Calculated properties

Crystal	Space group	Theory	n (HSE06)	Birefringence at the HSE06 level
ZnInGaTe4	I-4	HSE06, on the structure from r2SCANh, of the electrons alone, at long wavelengths	2.874	0.015